Compound	Space group	Theory	Result
AgBiMo2O8	I-4m2	r2SCAN + spin-orbit coupling	intrinsic a-axis thermopower at 900 K -708 μV K⁻¹; Seebeck coefficient along c at zero doping and T = 900 K -977 μV K⁻¹
Ba$_{2}$Ag$_{2}$TeSF$_{2}$	P4mm	r2SCAN + spin-orbit coupling	thermopower S (undoped, T = 900 K) -378 μV K⁻¹